DFT results

Y<sub>2</sub>Pd<sub>5</sub>Ge<sub>2</sub> (P4/mmm, tetragonal) was studied in DFT-r2SCAN, where its states at the Fermi level per eV per atom of its element (Y 4d) equals 0.38, its states at the Fermi level per eV per atom of its element (Pd 4d) equals 0.20, its states at the Fermi level per eV per atom of its element (Ge 4s) equals 0.013 and its states at the Fermi level per eV per atom of its element (Ge 4p) equals 0.40. TaCr<sub>3</sub>Ga<sub>2</sub>C<sub>2</sub> (P3m1, trigonal) was studied in DFT-r2SCAN, where its states at the Fermi level per eV per atom of its element (Ta 5d) equals 0.46, its states at the Fermi level per eV per atom of its element (Cr 3d) equals 0.33, its states at the Fermi level per eV per atom of its element (Ga 4s) equals 0.013, its states at the Fermi level per eV per atom of its element (Ga 4p) equals 0.13 and its states at the Fermi level per eV per atom of its element (C 2p) equals 0.068. La<sub>8</sub>CoRh<sub>2</sub>Au (P2/m, monoclinic) was studied in DFT-r2SCAN, where its states at the Fermi level per eV per atom of its element (La 5d) equals 0.83, its states at the Fermi level per eV per atom of its element (La 4f) equals 0.078, its states at the Fermi level per eV per atom of its element (Co 3d) equals 0.30, its states at the Fermi level per eV per atom of its element (Rh 4d) equals 0.14 and its states at the Fermi level per eV per atom of its element (Au 5d) equals 0.056. Ba<sub>5</sub>Au (Cm, monoclinic) was studied in DFT-r2SCAN, where its states at the Fermi level per eV per atom of its element (Ba 5d) equals 0.48 and its states at the Fermi level per eV per atom of its element (Au 5d) equals 0.012. Fe<sub>2</sub>Pt<sub>8</sub>Zn (C2/m, monoclinic) was studied in DFT-r2SCAN, where its states at the Fermi level per eV per atom of its element (Fe 3d) equals 0.75, its states at the Fermi level per eV per atom of its element (Pt 5d) equals 0.57 and its states at the Fermi level per eV per atom of its element (Zn 3d) equals 0.008. Zr3In (I4/mmm) was studied in DFT-r2SCAN, where its states at the Fermi level per eV per atom of its element (Zr 4d) equals 0.86, its states at the Fermi level per eV per atom of its element (In 5s) equals 0.049 and its states at the Fermi level per eV per atom of its element (In 5p) equals 0.42. Within DFT-r2SCAN, FeRuAl<sub>2</sub> (P2/m, monoclinic) is found to have a states at the Fermi level per eV per atom of its element (Fe 3d) of 0.63, a states at the Fermi level per eV per atom of its element (Ru 4d) of 0.41 and a states at the Fermi level per eV per atom of its element (Al 3p) of 0.12. LaRhIrGe2 (I-4m2) was studied in DFT-r2SCAN, where its states at the Fermi level per eV per atom of its element (La 5d) equals 0.55, its states at the Fermi level per eV per atom of its element (La 4f) equals 0.085, its states at the Fermi level per eV per atom of its element (Rh 4d) equals 0.30, its states at the Fermi level per eV per atom of its element (Ir 5d) equals 0.29, its states at the Fermi level per eV per atom of its element (Ge 4s) equals 0.028 and its states at the Fermi level per eV per atom of its element (Ge 4p) equals 0.18. ScTaRu2 (Fm-3m) was studied in DFT-r2SCAN, where its states at the Fermi level per eV per atom of its element (Sc 3d) equals 0.054, its states at the Fermi level per eV per atom of its element (Ta 5d) equals 0.086 and its states at the Fermi level per eV per atom of its element (Ru 4d) equals 0.082. BaZr<sub>3</sub>Se<sub>6</sub> (P2<sub>1</sub>/m, monoclinic) was studied in r2SCAN+rVV10, where its states at the Fermi level per eV per atom of its element (Ba 5d) equals 0.10, its states at the Fermi level per eV per atom of its element (Zr 4d) equals 0.77 and its states at the Fermi level per eV per atom of its element (Se 4p) equals 0.063. Within DFT-r2SCAN, La5In2Ga (Pbam) is found to have a states at the Fermi level per eV per atom of its element (La 5d) of 0.63, a states at the Fermi level per eV per atom of its element (La 4f) of 0.085, a states at the Fermi level per eV per atom of its element (In 5s) of 0.024, a states at the Fermi level per eV per atom of its element (In 5p) of 0.53, a states at the Fermi level per eV per atom of its element (Ga 4s) of 0.017 and a states at the Fermi level per eV per atom of its element (Ga 4p) of 0.37. Within DFT-r2SCAN, Ba3In2 (P43212) is found to have a states at the Fermi level per eV per atom of its element (Ba 5d) of 0.72, a states at the Fermi level per eV per atom of its element (In 5s) of 0.014 and a states at the Fermi level per eV per atom of its element (In 5p) of 0.89.